DFT results

Crystal; Functional; Remark; Interfacial binding energy (E_b) [meV Å⁻²]; Vertical distance between the layers [Å]; Interface dipole [eV]
vertical PbI2/phosphorene heterostructure of monolayers; r²SCAN+rVV10; -; 12.25; 3.634; -0.085
vertical GaS/BiI3 heterostructure of monolayers; r²SCAN+rVV10; -; 10.3; 3.62; 0.00623
vertical MgI2/PdS2 heterostructure of monolayers; r²SCAN+rVV10; -; 11.4; 3.52; -0.0802
PtTe2 on HfSe2; r²SCAN+rVV10; unreliable, as it has next to no gap; 14.45; 3.566; -0.15